DFT results

B2W3(001) surface [Fddd], slab: large | RPBE | RPBE-calculated hydrogen adsorption energy ΔE_H*: -0.44 eV | OH adsorption energy (RPBE): -0.263 eV | E_ads(H) − E_ads(OH) (RPBE): -0.18 eV